Formula  Symmetry  Case  Theory  Result  experiment
SrFeF<sub>5</sub>  No. 15  -  r2SCAN+U  vibrational free energy at 50 K 46 meV/atom; vibrational free energy at 100 K 43 meV/atom; vibrational free energy at 200 K 28 meV/atom; vibrational free energy at 298 K 4 meV/atom; vibrational free energy at 600 K -109 meV/atom; vibrational free energy at 1000 K -317 meV/atom  -
YB  No. 123  -  r2SCAN meta-GGA  E<sub>f</sub> -0.38 eV per atom  -
TaV<sub>2</sub>Sn  No. 123  -  r2SCAN meta-GGA  n(Sn 5p) per atom summed over filled states 3.0; occupied Sn 5p band center relative to the Fermi level -3.66 eV  -
Pd<sub>2</sub>Sn<sub>8</sub>Sb  No. 1  -  r2SCAN meta-GGA  average volume per atom 26.1 A^3/atom  -
cubic CdS(100)/hexagonal MoTe<sub>2</sub>(0001) interface  -  -  r2SCAN+rVV10 with HSE06 band edges  valence band discontinuity ΔE<sub>v</sub> (positive if higher in the film) -0.69 eV; conduction band discontinuity ΔE<sub>c</sub> (positive if higher in the film) 0.21 eV  the interface of MoTe2 with CdS (wurtzite): valence band offset = 0.9 eV (MoTe2's edge is the higher, textured CdS(0001) film on MoTe2(0001), photoemission)
wurtz-kesterite Li<sub>2</sub>ZnSnSe<sub>4</sub>  -  Sb<sub>Sn</sub>  r2SCAN with HSE06 band edges  ZPL energy for hole capture by the 0 charge state 1.32 eV; lattice relaxation energy for hole capture by the 0 charge state 0.41 eV; mean phonon energy of the q → q + 1 hole-capture transition with q = 0 25 meV; lower bound on the Huang–Rhys factor S for hole capture in charge state 0 16.9; classical NMP hole-capture barrier (initial charge state 0) 0.49 eV; peak emission energy E<sub>em</sub> for hole capture at charge 0 (if radiative) 0.90 eV  -
Li<sub>4</sub>Ba<sub>2</sub>SrCaP<sub>4</sub>  No. 12  uniaxial strain ∥ [100]: +0.75%  r2SCAN meta-GGA  orientationally averaged effective hole mass (harmonic average) 0.294 m₀  -
SrCu4Bi  F-43m  -  r2SCAN meta-GGA  DOS(E<sub>F</sub>) 0.25 per eV per atom  -